Compound	Symmetry	Functional	Result
tetragonal TaO2(100)/cubic Mg2Sn(111)	-	r2SCAN+rVV10	minimum atom–atom distance between film and substrate 1.96 Å; interface dipole Δ 1.73 eV
trigonal Ca2LuSe3	P-3m1	r2SCAN	small-sphere absorption in water over the 400–700 nm range 5.7 μm²/μm³; small-sphere absorption in water over the 700–1350 nm range 29 μm²/μm³